{"formula": "Rb2CuTaSe4", "sg": "Fddd, #70", "xc": "DFT-r2SCAN", "total magnetic moment [μB/formula unit]": 0.00}
{"formula": "RbLuMg3Se5", "sg": "P3m1", "xc": "r2SCAN+rVV10", "magnetic moment [μB per formula unit]": 0.00}
{"formula": "Mg2EuAs2", "sg": "P-3m1, #164", "xc": "DFT-HSE06", "magnetic moment [μB/formula unit]": 7.0}
{"formula": "LaPtIn", "sg": "P-62m", "xc": "DFT-r2SCAN", "total spin moment [μB per formula unit]": 0.00}
{"formula": "orthorhombic Fe3B", "xc": "DFT-r2SCAN", "net moment per formula unit [μB]": 7.18}
{"formula": "CeCdF6", "sg": "R-3", "xc": "DFT-r2SCAN", "net moment per formula unit [μB]": 0.00}
{"formula": "BaYMnO4", "sg": "Pnma, #62", "xc": "DFT-r2SCAN", "total magnetic moment [μB per formula unit]": 0.00}
{"formula": "SrBi3", "sg": "Pm-3m, #221", "xc": "r2SCAN+rVV10", "total spin moment [μB per formula unit]": 0.00}